Computed values

## LaYTe3 [Fddd], carriers: holes
HSE06 with spin-orbit coupling where it matters, at 300 K results
hole density-of-states effective mass (HSE06): 0.42 m₀

## Co4Ni15Al [P4/mmm]
DFT (r2SCAN) results
aluminum site moment: -0.04 μB

## KV2AsO8 [C2/m]
DFT (r2SCAN) results
shortest V–O distance: 1.61 Å
shortest As–O distance: 1.82 Å
shortest K–O distance: 2.81 Å

## HfMn4P2 [P42/mnm]
DFT (r2SCAN) results
5d-projected electron count per Hf site in the occupied bands: 3.3
Hf 5d-band center vs. E_F (occupied states): -3.19 eV
3d-projected electron count per Mn site in the occupied bands: 5.9
Mn 3d-band center vs. E_F (occupied states): -2.55 eV
3p-projected electron count per P site in the occupied bands: 3.8
P 3p-band center vs. E_F (occupied states): -5.40 eV

## MgSeO4 [Cmcm], Zn_{Mg} center, μ_i fixed by the host's decomposition phases
r²SCAN with HSE06 band edges results
formation energy ΔE_f with the Fermi level at the center of the bandgap: 0.29 eV

## NaTlBeF4 [P21/m]
r²SCAN+rVV10 results
Na-site V_zz: -0.72 ×10²¹ V/m²
Na quadrupolar asymmetry parameter η_Q: 0.75
modulus of the sodium nuclear quadrupole coupling e²Qq/h: 1.82 MHz
highest Na NQR frequency: 0.992 MHz
Tl-site V_zz: 7.19 ×10²¹ V/m²
Tl quadrupolar asymmetry parameter η_Q: 0.82

## CsTlCO3 [C2/m]
DFT (r2SCAN) results
ΔE_hull: 0.0 meV/atom
cohesive energy per atom: 4.71 eV atom⁻¹
volumetric mass density: 5.10 g/cm^3
spin-orbit-corrected formation energy per atom: -1.539 eV atom⁻¹

## BaSrCa2Zn4Si4 [C2/m]
DFT (LDA) results
mean atomic volume: 22 Å^3/atom

## YScPdZn [Amm2]
PET-OMat-S (machine-learned potential) results
Voigt–Reuss–Hill shear modulus: 21.95 GPa
E_VRH: 60.02 GPa
Poisson's ratio (Hill): 0.367
polycrystalline P-wave velocity: 4.175 km s⁻¹
shear sound speed (polycrystalline): 1.914 km s⁻¹
Debye temperature from elastic constants: 232.1 K

## TaVO4 [C2/m]
GW (G0W0@r²SCAN) results
computed E_g^dir: 2.26 eV
bandgap calculated with spin–orbit coupling (SOC): 2.20 eV
QP renormalization factor Z_VBM: 0.68
quasiparticle weight at the conduction band minimum: 0.68

## ScMg2Rh [I4/mmm]
DFT (r2SCAN) results
free-carrier plasma frequency: 4.37 eV
rms band velocity at the Fermi level: 6.14 ×10⁵ m/s
ρ_0 × λ: 16.4 ×10⁻¹⁶ Ω m²
lowest free-carrier plasma energy: 4.25 eV
max. plasma freq.: 4.61 eV
product of resistivity and electron mean free path along the most favourable axis: 14.0 ×10⁻¹⁶ Ω m²

## Tl2TiF6 [P-3m1]
DFT (r2SCAN) results
remark: without LO-TO splitting
maximum zone-center phonon frequency (no LO-TO splitting): 590 1/cm

## PtInTe [Pca21]
DFT (r2SCAN) results
colour parameter L*: 75
colour parameter a*: -4
b* value: -1
chroma C*: 4

## CoNi8Rh4 [C2/m]
DFT (r2SCAN) results
remark: metallic, and in good metals electrons carry most of the heat
bulk-to-shear modulus ratio: 2.20
longitudinal elastic wave velocity (v_l): 5.93 km s⁻¹
shear wave velocity: 3.15 km s⁻¹
Debye-averaged speed of sound: 3.52 km s⁻¹
θ_D: 461 K
κ_min: 1.3 W m⁻¹ K⁻¹

## beta-HfMo2O8, free holes
r²SCAN + SOC results
Seebeck coefficient at 900 K and a carrier concentration of 1e+18 cm⁻³: 848 μV K⁻¹
Seebeck coefficient at 900 K and a carrier concentration of 1e+19 cm⁻³: 650 μV K⁻¹
Seebeck coefficient at 900 K and a carrier concentration of 1e+20 cm⁻³: 452 μV K⁻¹
Seebeck coefficient at 900 K and a carrier concentration of 1e+21 cm⁻³: 255 μV K⁻¹

## Zr2NiP2 [P63/mmc], free holes
r²SCAN + SOC results
remark: The undoped crystal's own electrons and holes change the coefficient by 10 μV/K or more up to 10²¹ per cm³ at 300 K, up to 10²¹ at 600 K and up to 10²¹ at 900 K, and the second set's often at heavier doping and lower temperature too. Those values, of which some even have their sign reversed, hang on the overlap, and on giving electrons and holes the same relaxation time. r2SCAN can close a real gap. HSE06 gives these bands no gap
Seebeck coefficient at room temperature and a carrier concentration of 1e+18 cm⁻³: -12 μV K⁻¹
Seebeck coefficient at room temperature and a carrier concentration of 1e+19 cm⁻³: -12 μV K⁻¹
Seebeck coefficient at room temperature and a carrier concentration of 1e+20 cm⁻³: -10 μV K⁻¹

## GaAl4N2P3 [I-4m2], +1.6% (001) biaxial strain
DFT (r2SCAN) results
mean atomic volume: 16 Å^3/atom

## LiBa4Bi3O12 [Im-3m]
r²SCAN shifted to the HSE06 gap results
589 nm absorption coefficient due to k-conserving transitions: 0.012 per μm
ideal solar cell efficiency η (thickness L = 0.5 μm, direct absorption): 13.3 %

## Ca4In3Ge [P4/mmm]
DFT (r2SCAN) results
G-modulus: 19.4 GPa
modulus of elasticity: 50.0 GPa
lateral contraction ratio ν: 0.29
volumetric mass density: 4.42 g/cm^3
bulk modulus B: 39.8 GPa
universal anisotropic index: 4.6

## ScRhPtSn [F-43m]
hybrid DFT (HSE06) results
computed VBM–CBM gap: 0.0 eV

## Zr2TaC2 [C2/c]
DFT (r2SCAN) results
free-carrier plasma frequency: 3.69 eV
rms band velocity at the Fermi level: 4.94 ×10⁵ m/s
ρ_0 × λ: 18.5 ×10⁻¹⁶ Ω m²
lowest free-carrier plasma energy: 3.03 eV
max. plasma freq.: 4.34 eV
product of resistivity and electron mean free path along the most favourable axis: 13.7 ×10⁻¹⁶ Ω m²

## SrSn2As2 [R-3m]
DFT (r2SCAN) results
volumetric mass density: 5.63 g/cm^3
cohesive energy per atom: 3.44 eV atom⁻¹
Fermi-level density of states: 0.012 per eV per atom

## SrAgIn [Imm2], -2.25% biaxial strain in the (001) plane
PET-OMAD-S (machine-learned potential) results
wavenumber of the lowest-lying optical phonon at the Brillouin zone centre (negative if imaginary): 54.66 1/cm

## UIr2Si2 [I4/mmm]
DFT (r2SCAN) results
imaginary part of the interband dielectric function at 0.5 eV: 16
imaginary part of the interband dielectric function at 0.75 eV: 18
imaginary part of the interband dielectric function at 1 eV: 26
imaginary part of the interband dielectric function at 1.25 eV: 45
imaginary part of the interband dielectric function at 1.5 eV: 27
imaginary part of the interband dielectric function at 2 eV: 21